Simulation summary

With r2SCAN+rVV10, we obtain for Ba3InP3 (Cmce) a centre of gravity of the occupied P 3p states with respect to the top of the valence band of -1.17 eV. Calculations on CuPuGeTe3 (P21/m) with r2SCAN+rVV10 yield a centre of gravity of the occupied Ge 4s states with respect to the top of the valence band of -7.19 eV, a n(Ge 4p) per atom summed over filled states of 2.1, a n(Te 5s) per atom summed over filled states of 1.7, a centre of gravity of the occupied Te 5s states with respect to the top of the valence band of -11.32 eV, a n(Te 5p) per atom summed over filled states of 4.3 and a centre of gravity of the occupied Te 5p states with respect to the top of the valence band of -2.83 eV. With r2SCAN+rVV10, we obtain for Ba2LaZnSe5 (Cmc21) a centre of gravity of the occupied Zn 3d states with respect to the top of the valence band of -6.51 eV, a n(Se 4p) per atom summed over filled states of 5.0 and a centre of gravity of the occupied Se 4p states with respect to the top of the valence band of -1.72 eV. Calculations on AgSnAsSe3 (P21/m) with r2SCAN+rVV10 yield a centre of gravity of the occupied As 4s states with respect to the top of the valence band of -10.56 eV, a n(As 4p) per atom summed over filled states of 2.8, a n(Se 4p) per atom summed over filled states of 4.4 and a centre of gravity of the occupied Se 4p states with respect to the top of the valence band of -2.95 eV. Calculations on TlCs3Br6 (No. 14) with r2SCAN+rVV10 yield a centre of gravity of the occupied Br 4p states with respect to the top of the valence band of -0.71 eV. Calculations on SnRbCsTeSe2 (No. 12) with r2SCAN+rVV10 yield a centre of gravity of the occupied Se 4p states with respect to the top of the valence band of -1.54 eV.